Simulation summary

Cu1 Ga2 Hf1 in P4/mmm by r2SCAN → stiffness matrix element C11 202 GPa, stiffness matrix element C12 95.1 GPa, stiffness matrix element C13 83.5 GPa, stiffness matrix element C33 225 GPa, stiffness matrix element C44 86.2 GPa, stiffness matrix element C66 78.8 GPa
Fe1 Mg1 O14 P4 V1 in P1 by r2SCAN+U → stiffness matrix element C24 5.8 GPa, stiffness matrix element C25 5.2 GPa, stiffness matrix element C26 -9.8 GPa, stiffness matrix element C34 -3.3 GPa, stiffness matrix element C35 5.2 GPa, stiffness matrix element C36 -23.0 GPa
Hg2 I1 O1 in C2/c by r2SCAN+rVV10 → stiffness matrix element C46 -1.6 GPa
barium hexafluorotitanate in R-3m by r2SCAN → stiffness matrix element C11 104 GPa, stiffness matrix element C12 43.8 GPa, stiffness matrix element C13 28.2 GPa, stiffness matrix element C33 120 GPa, stiffness matrix element C44 18.3 GPa, stiffness matrix element C14 -1.8 GPa